| Formula | Space group | Theory | Remark | Result |
|---|---|---|---|---|
| TiAs2 (titanium diarsenide) | Pnnm, orthorhombic | DFT-r2SCAN | metallic, and in good metals electrons carry most of the heat | κ_e (Wiedemann–Franz, 300 K) 8.6 W m-1 K-1; K/μ 1.50; longitudinal acoustic velocity 5.79 km s⁻¹; transverse elastic wave velocity v_t 3.44 km s⁻¹; average acoustic velocity 3.81 km s⁻¹; Debye temp. 440 K; κ_min 1.1 W m-1 K-1 |
| Ni5Fe | Cmmm, orthorhombic | DFT-r2SCAN | metallic, and in good metals electrons carry most of the heat | electronic contribution to the thermal conductivity (WF law, PBEsol, 300 K) 370 W m-1 K-1; K/μ 2.02; longitudinal acoustic velocity 6.26 km s⁻¹; transverse elastic wave velocity v_t 3.42 km s⁻¹; average acoustic velocity 3.81 km s⁻¹; Debye temp. 514 K; κ_min 1.5 W m-1 K-1 |
| Ni2TaZr3 | Fmm2, orthorhombic | DFT-r2SCAN | metallic, and in good metals electrons carry most of the heat | κ_e (Wiedemann–Franz, 300 K) 11 W m-1 K-1; K/μ 4.74; longitudinal acoustic velocity 4.54 km s⁻¹; transverse elastic wave velocity v_t 1.84 km s⁻¹; average acoustic velocity 2.09 km s⁻¹; Debye temp. 240 K; κ_min 0.68 W m-1 K-1 |